Simulation summary

| compound | space group | functional | remark | result |
|---|---|---|---|---|
| monoclinic KTl₂InF₄ | Pm, monoclinic | PET-MAD-S 1.6 (machine-learned potential) | - | cell volume 167.0 Å³; number of atoms in the cell 8; volume per atom 20.88 Å³ |
| Li2W2O7 | P-1 | r²SCAN | - | cell volume V (22 atoms) 272.4 Å³ |
| orthorhombic Na₉Sn₄ | Cmcm, orthorhombic | PBE | - | conventional cell volume (52 atoms) 1496 Å³ |
| InAl2AsBi2 | P3m1 | PBEsol | - | cell volume V 183.5 Å³; number of atoms in the cell 6 |
| Y4SeO2 | R-3m | MACE-MPA-0 (machine-learned potential) | - | volume of the unit cell (hexagonal axes, 21 atoms) 415.6 Å³; volume per atom 19.79 Å³ |
| AcInOTe2 | P4/nmm | PBEsol | - | unit-cell volume 272.9 Å³; number of atoms in the cell 10 |
| trigonal Si₃NbHf₂N₆ | P3m1, trigonal | r²SCAN | - | cell volume V (Z = 1) 115.2 Å³ |
| tetragonal Ni₂ZrGe₂ | I4/mmm, tetragonal | MACE-MPA-0 (machine-learned potential) | - | conventional cell volume (Z = 2) 147.8 Å³ |
| Cu4SiAsSe4 | I-4 | r²SCAN | - | unit cell volume 406.6 Å³; number of formula units Z 2; volume per atom 20.33 Å³ |
| orthorhombic Fe₄Ni₂Pt | Cmmm, orthorhombic | r²SCAN | - | unit cell volume 339.4 Å³; number of atoms in the cell 28 |
| cotunnite-type SnCl2 | Pnma | AM05 | it relaxed far from the starting structure | unit cell volume 540.0 Å³; number of formula units Z 4 |
| rhombohedral Pb₂SeTe | R-3m, rhombohedral | PET-MAD-S 1.6 (machine-learned potential) | - | volume of the conventional unit cell (hexagonal axes) 388.6 Å³; number of formula units Z 3 |
| orthorhombic Cs₂Pd₃S₄ | Fmmm, orthorhombic | PBE | - | unit cell volume (36 atoms) 1017 Å³ |
| delafossite CuScO₂ | R-3m, rhombohedral | PBE | - | unit cell volume (hexagonal axes) 157.2 Å³; number of formula units Z 3 |
| Sr2CN2Cl2 | C2/m | revPBE | - | cell volume V (Z = 2) 317.8 Å³ |
| orthorhombic Rb₂CuI₂Cl₂ | Cmce, orthorhombic | r2SCAN+U+rVV10 | - | unit cell volume 919.5 Å³; number of formula units Z 4; volume per atom 32.84 Å³ |
| CsPbF3 | Pnma | r²SCAN | - | volume of the conventional unit cell 445.0 Å³; number of formula units Z 4; volume per atom 22.25 Å³ |
| rhombohedral Ge₂S₃H₂ | R-3, rhombohedral | rev-vdW-DF2 | - | conventional cell volume (hexagonal axes) 1727 Å³; number of formula units Z 12 |
| hexagonal BaW₆O₁₈ | P6mm, hexagonal | PBEsol | - | volume of the unit cell 363.0 Å³; number of formula units Z 1 |
| tetragonal Mg₂TiAu₃ | P4/mmm, tetragonal | PBEsol | - | conventional cell volume (Z = 1) 102.5 Å³; volume per atom 17.08 Å³ |
| Sc6PBi5 | C2/m | PBEsol | - | unit cell volume 593.6 Å³; number of atoms in the cell 24; volume per atom 24.73 Å³ |
| trigonal ZrBe₂C₂ | P-3m1, trigonal | r²SCAN | - | volume of the unit cell (Z = 1) 47.10 Å³ |
| Fe3RhO6 | R3 | r2SCAN+U | - | unit cell volume (hexagonal axes, 30 atoms) 308.7 Å³ |
| Ba2Eu3Cu2Mn2O12 | I4/mmm | r2SCAN+U | - | unit cell volume (Z = 2) 530.0 Å³ |